tetragonal ScRuPtSn in #119
functional: DFT (PBEsol)
cell volume: 131.6 Å³
number of atoms in the cell: 8
volume per atom: 16.45 Å³